| crystal | space group | theory | result |
|---|---|---|---|
| Sc₂RhIrIn₄ | Amm2, #38 | r2SCAN | unit-cell volume (Z = 2) 325.4 Å³ |
| BaZnH₂O₂At₂ | Cm, #8 | HSE06 | unit cell volume (Z = 2) 390.4 Å³ |
| Zr₃TiS₈ | R3̄m, #166 | vdW-DF2 | conventional cell volume (hexagonal axes) 874.0 Å³; number of formula units Z 3 |
| VGeSi | I4mm | PBE | unit cell volume (Z = 2) 83.42 Å³ |
| RbTl₂NpCl₆ | R3, #146 | r²SCAN+rVV10 | unit cell volume (hexagonal axes, Z = 3) 1019 Å³ |
| B₅P₃AsSb | R3m, #160 | MACE-MPA-0 (machine-learned potential) | cell volume (hexagonal axes, Z = 3) 403.4 Å³ |
| RbAgH₂Br₄ | I222, #23 | r²SCAN+D3(BJ) | conventional cell volume (Z = 2) 430.7 Å³ |
| La₁₁Fe₄In₉ | Cmmm, #65 | PBE | unit cell volume (48 atoms) 1322 Å³ |
| Ga₄GeO₄ | I4̄, #82 | r2SCAN | unit-cell volume (18 atoms) 280.8 Å³ |
| Cs₂RbTlCl₄ | I4/mmm, #139 | PBEsol | unit-cell volume 597.0 Å³; number of atoms in the cell 16 |
| MgRuB | P6₂22, #180 | r2SCAN | unit cell volume 238.0 Å³; number of formula units Z 6 |
| ZnTiF₆ (zinc hexafluorotitanate) | Fm3̄m, #225 | r2SCAN | conventional cell volume 466.5 Å³; number of atoms in the cell 32 |
| Nb3Co3SnGeSi2 | Pm | PET-OMAD-S (machine-learned potential) | cell volume (Z = 1) 151.7 Å³ |
| Mg₂BeZnSe₄ | I4̄2m, #121 | PBEsol | unit cell volume 361.7 Å³; number of formula units Z 2 |
| GeSnSi4N8 | P1 | GFN1-xTB (tight binding) | cell volume 155.6 Å³; number of formula units Z 1 |
| MgZrRh | Pnma, #62 | PET-MAD-S 1.6 (machine-learned potential) | volume of the conventional unit cell (12 atoms) 215.9 Å³; volume per atom 17.99 Å³ |
| antiperovskite Mn₃GaC | - | optB86b-vdW | cell volume V 54.25 Å³; number of atoms in the cell 5 |
| LaLuAl₂O₆ | R32, #155 | r2SCAN | unit cell volume (hexagonal axes, 30 atoms) 313.5 Å³ |
| SiGe | P3m1, #156 | GFN1-xTB (tight binding) | volume of the conventional unit cell (6 atoms) 138.2 Å³; volume per atom 23.04 Å³ |
| BaLaCuBO₅ | P4bm, #100 | PBEsol | volume of the unit cell 228.3 Å³; number of atoms in the cell 18 |
| CrSCl (chromium sulfide chloride) | P3m1, #156 | r²SCAN+rVV10 | cell volume V 59.10 Å³; number of atoms in the cell 3 |
| Ruddlesden-Popper strontium orthostannate | I4/mmm, #139 | rigid-ion Morse (force field) | cell volume (14 atoms) 210.4 Å³; volume per atom 15.03 Å³ |
| Zr5S8 | R-3m | r2SCAN | unit cell volume (hexagonal axes) 824.8 Å³; number of atoms in the cell 39 |
| La₄GeAs₂S | P2/m, #10 | r²SCAN+rVV10 | cell volume V 230.0 Å³; number of formula units Z 1; volume per atom 28.75 Å³ |